First-principles data

SnSb2O6 (space group P-31m) was studied in DFT-PBEsol, where its density ρ equals 5.930 g/cm3, its avg. NN distance rNN equals 2.066 Å, its unit-cell edge length a equals 5.329 Å, its cell length c equals 5.217 Å and its ⟨dNN⟩ (Sn site, 6-fold coordination) equals 2.493 Å.

51.2La2O3·45HfO2·3.9Al2O3 glass was studied in r2SCAN+rVV10 (remark: a learned potential made the glass), where its density ρ equals 6.898 g/cm3, its Young's modulus of elasticity equals 86.814 GPa, its ⟨CN_cation⟩ equals 6.346, its mean nearest-neighbour bond distance equals 2.351 Å and its formation energy E_f equals -3.704 eV/atom.

In experiments on HfB (Pnma), the density is 12.19 g/cm³ (orthorhombic). Within DFT-r2SCAN, FeB-type hafnium monoboride is found to have a density ρ of 12.17 g/cm3, a signed distance to the hull of all other phases (positive above) of 14 meV atom⁻¹, an energy of cohesion of 7.07 eV/atom and a density of states at the Fermi level of 0.37 per eV per atom.

Within DFT-PBEsol, CsK3Na4Se2Te2 (space group I4mm) is found to have a density ρ of 3.229 g/cm3, an avg. NN distance rNN of 3.155 Å, a unit-cell edge length a of 6.927 Å, a cell length c of 16.19 Å, an avg. distance from K to its 9 NNs of 3.678 Å and an avg. distance from Cs to its 9 NNs of 3.632 Å.

Hf5Au4In3 (space group P-43m) was studied in DFT-r2SCAN, where its density ρ equals 12.45 g/cm3, its energy of cohesion equals 4.75 eV/atom and its density of states at the Fermi level equals 0.124 per eV per atom.

82SiO2·18ZrO2 glass was studied in r2SCAN+rVV10 (remark: a learned potential made the glass), where its density ρ equals 2.695 g/cm3, its Young's modulus of elasticity equals 64.974 GPa, its ⟨CN_cation⟩ equals 4.186, its mean nearest-neighbour bond distance equals 1.705 Å and its formation energy E_f equals -3.061 eV/atom.

Ba3Nb4O26Si4Ta2 (space group Cm) was studied in DFT-r2SCAN, where its density ρ equals 5.05 g/cm3, its signed distance to the hull of all other phases (positive above) equals -2 meV atom⁻¹ and its energy of cohesion equals 6.75 eV/atom.

Within DFT-PBEsol, La2NiBi (space group Pnma) is found to have a density ρ of 8.18 g/cm3, a signed distance to the hull of all other phases (positive above) of 0 meV atom⁻¹ and a density of states at the Fermi level of 1.06 per eV per atom.

glassy Cu50Mo18Ti11B21 was studied in DFT-r2SCAN (remark: a learned potential made the glass), where its density ρ equals 7.926 g/cm3, its mean nearest-neighbour bond distance equals 2.543 Å and its formation energy E_f equals 0.0213 eV/atom.

As measured, DyKO2 (R-3m) has a density of 6.01 g/cm³ (α-NaFeO2 type, X-ray density) and a = 3.47, c = 18.57 Å (α-NaFeO2 type, X-ray powder diffraction). Within DFT-PBEsol, DyKO2 (space group R-3m) is found to have a density ρ of 6.149 g/cm3, an avg. NN distance rNN of 2.414 Å, a unit-cell edge length a of 3.440 Å, a cell length c of 18.46 Å and an avg. distance from Dy to its 6 NNs of 2.296 Å.

Within r2SCAN+D4, O23Se3U3V2 (space group C2) is found to have a density ρ of 4.92 g/cm3 and a signed distance to the hull of all other phases (positive above) of 29 meV atom⁻¹.

Within DFT-r2SCAN, B3Zr5 (space group R-3m) is found to have a density ρ of 6.33 g/cm3, a signed distance to the hull of all other phases (positive above) of 17 meV atom⁻¹, an energy of cohesion of 6.46 eV/atom and a density of states at the Fermi level of 0.44 per eV per atom.

Within DFT-r2SCAN, Co3Cu (space group R-3m) is found to have a density ρ of 9.10 g/cm3, an energy of cohesion of 4.48 eV/atom and a density of states at the Fermi level of 0.61 per eV per atom.

In experiments on CoSiO3 (orthopyroxene, Pbca), the density is 4.222 g/cm³. CoSiO3 (cobalt metasilicate) (space group R-3) was studied in r2SCAN+U, where its density ρ equals 4.99 g/cm3 and its signed distance to the hull of all other phases (positive above) equals 91 meV atom⁻¹.

Ca3O5Ru (space group P-1) was studied in DFT-r2SCAN, where its density ρ equals 4.27 g/cm3, its signed distance to the hull of all other phases (positive above) equals 54 meV atom⁻¹, its energy of cohesion equals 5.50 eV/atom and its density of states at the Fermi level equals 0.21 per eV per atom.

58.4Al2O3·18.6Ta2O5·23HfO2 glass was studied in r2SCAN+rVV10 (remark: a learned potential made the glass), where its density ρ equals 5.65 g/cm3.